Simulation summary

Calculations on Cs8W3TeO16 [Pm] with DFT-r2SCAN yield a cell volume of 660.5 Å³ and a number of atoms in the cell of 28.

Calculations on GeV4S8 [I-4m2] with DFT-r2SCAN yield a cell volume of 469.8 Å³, a number of formula units Z of 2 and a volume per atom of 18.07 Å³.